DFT results

Q: What does DFT (r2SCAN) give for IrB (iridium monoboride) [P4/nmm]?
A: The volume of the conventional unit cell (4 atoms) is 42.73 Å³.

Q: What does MACE-MPA-0 (machine-learned potential) give for Fe17La2 [R-3m]?
A: The volume of the conventional unit cell (hexagonal axes) is 812.9 Å³ and the number of atoms in the cell is 57.

Task: estimate the DFT (r2SCAN) result for CuHg2AlTe4 [Pmn21].
Answer: volume of the conventional unit cell (Z = 2) 498.7 Å³

Q: What does r²SCAN+D4 give for PtHg3O2Br2 [C2/c]?
A: The volume of the conventional unit cell (Z = 4) is 649.9 Å³.

Task: estimate the SevenNet-l3i5 (machine-learned potential) result for AlGa2CuLa [Imm2].
Answer: volume of the conventional unit cell (10 atoms) 194.2 Å³

Q: What does DFT (r2SCAN) give for ThY2Ce3N6 [C2/m]?
A: The volume of the conventional unit cell (24 atoms) is 386.4 Å³.

Q: What does DFT (r2SCAN) give for ZnBa2 [I4/mmm]?
A: The volume of the conventional unit cell (Z = 2) is 262.3 Å³.

Q: What does PBE+D3(BJ) give for pyrite iridium ditelluride?
A: The volume of the conventional unit cell is 270.4 Å³ and the number of atoms in the cell is 12.

Q: What does DFT-PBE give for LaBC8 [C2/m]?
A: The volume of the conventional unit cell is 472.8 Å³ and the number of atoms in the cell is 40.

Q: What does DFT-PBE give for HfZrO4 [C2/m]?
A: The volume of the conventional unit cell (24 atoms) is 265.1 Å³.

Task: estimate the SevenNet-0 (machine-learned potential) result for moganite (SiO2) [C2/c].
Answer: volume of the conventional unit cell (36 atoms) 499.4 Å³

Q: What does DFT (r2SCAN) give for Zn3Ni5Ge2 [R-3m]?
A: The volume of the conventional unit cell (hexagonal axes, Z = 3) is 353.1 Å³ and the volume per atom is 11.77 Å³.